First-principles data

* Cs2AuNbSe4 (Fddd): GGA-PBE density 4.90 g cm⁻³, energy above the convex hull of competing phases -24 meV atom⁻¹, atomisation energy per atom 3.70 eV atom⁻¹
* SiGe (P-6m2), +3.6% biaxial strain in the (0001) plane: GGA-PBE average volume per atom 23.5 Å^3/atom
* tetragonal ZnF2: GGA-PBEsol (remark: without LO-TO splitting) ω_max(Γ) 507 cm⁻¹; vs lab value: highest zone-centre phonon 522 cm⁻¹ (rutile, single crystal, B2g mode)
* Hf2Pd (I4/mmm), (001) in-plane biaxial strain of +1%, no out-of-plane cell relaxation: r²SCAN lowest ω_opt(Γ) (< 0 if imaginary) 106.6 cm⁻¹